tetragonal KCd2AlS4 (I-42m) | hybrid DFT (HSE06) | unit cell volume (16 atoms): 402.2 Å³ | volume per atom: 25.14 Å³
orthorhombic Mg3Pt3Ga2 (Immm) | DFT (PBEsol) | volume of the unit cell (16 atoms): 246.5 Å³
α-MoO3 | rev-vdW-DF2 | cell volume V: 204.3 Å³ | number of atoms in the cell: 16
orthorhombic TlSCN (Pbcm) | DFT (r2SCAN) | unit cell volume: 347.5 Å³ | number of atoms in the cell: 16 | volume per atom: 21.72 Å³
monoclinic ordered TiTa0.5Nb0.5Co2Al2 (Cm) | DFT (PBEsol) | cell volume: 326.6 Å³ | number of atoms in the cell: 24
rhombohedral ordered Sn0.5Ge0.5Te (R-3m) | DFT (PBE) | conventional cell volume (hexagonal axes): 365.5 Å³ | number of atoms in the cell: 12 | volume per atom: 30.46 Å³
orthorhombic IrNiGeSi (Pmn21) | MACE-MPA-0 (machine-learned potential) | unit cell volume: 113.3 Å³ | number of atoms in the cell: 8 | volume per atom: 14.16 Å³
orthorhombic WCoPt (Imm2) | OFR2 | unit cell volume: 81.13 Å³ | number of formula units Z: 2 | volume per atom: 13.52 Å³
trigonal ScGa2F9 (P-3m1) | DFT (r2SCAN) (remark: doubtful: two programs disagree under PBEsol) | cell volume (12 atoms): 172.8 Å³ | volume per atom: 14.40 Å³
InAl5Sb6 (P31m) | MACE-MPA-0+D3(BJ) (machine-learned potential) | conventional cell volume: 357.3 Å³ | number of formula units Z: 1
orthorhombic YRh2Ga2C (Fmmm) | PET-MAD-S 1.6 (machine-learned potential) | unit cell volume: 401.4 Å³ | number of formula units Z: 4 | volume per atom: 16.73 Å³
orthorhombic Co4Ni (Immm) | DFT (PBEsol) | unit-cell volume (Z = 2): 103.6 Å³ | volume per atom: 10.36 Å³
hexagonal Al3C2N (P-6m2) | DFT (r2SCAN) | unit cell volume: 203.0 Å³ | number of atoms in the cell: 18
orthorhombic Hf2ZrTiWN5 (Imm2) | DFT (r2SCAN) | cell volume V (Z = 2): 219.0 Å³
orthorhombic GdTeF (Pnma) | PBE+U | cell volume V: 316.9 Å³ | number of formula units Z: 4 | volume per atom: 26.41 Å³
Ba2AgP (R-3m) | PET-MAD-S 1.6 (machine-learned potential) | volume of the unit cell (hexagonal axes): 459.1 Å³ | number of atoms in the cell: 12
TaAl2 (P6/mmm) | TM | volume of the unit cell: 47.68 Å³ | number of atoms in the cell: 3 | volume per atom: 15.89 Å³
cubic Zn4VN4 (P-43m) | DFT (PBEsol) | cell volume V: 103.5 Å³ | number of formula units Z: 1
monoclinic ordered W0.5Mo0.5O3 (P21) | DFT (r2SCAN) | volume of the conventional unit cell (16 atoms): 220.3 Å³
orthorhombic Al3In2N5 (Immm) | SevenNet-0 (machine-learned potential) | volume of the conventional unit cell: 212.0 Å³ | number of formula units Z: 2 | volume per atom: 10.60 Å³
PbHfO3 (R-3c) | hybrid DFT (HSE06) | unit cell volume (hexagonal axes, 30 atoms): 412.7 Å³ | volume per atom: 13.76 Å³
trigonal LaAu2AgZn2 (P-3m1) | DFT (PBEsol) | unit cell volume: 116.8 Å³ | number of formula units Z: 1
tetragonal SmFeGe (P4/nmm) | DFT (PBEsol) | volume of the unit cell: 111.9 Å³ | number of atoms in the cell: 6
triclinic AuAl7W12O48 (P1) | DFT (r2SCAN) | unit-cell volume (68 atoms): 1044 Å³